Simulation summary

Within PET-OMat-S (machine-learned potential), La$_{2}$Co$_{2}$NiPt (space group Imm2) is found to have an energy relative to the Pmma ordering with 0% unlike pairs of -47.50 meV/atom.